Simulation summary

We ran PBEsol on L12 TiNi₃ (space group Pm-3m) and found that its energy of formation is -0.50 eV/atom. Measurements on TiNi3 (P63/mmc) find a formation enthalpy of -140.16 kJ/mol (298 K).

When Y₅Zn₂ (space group C2/c) is calculated with r2SCAN, the magnetisation is 0.035 T and the spin polarisation at Fermi level is 36 %.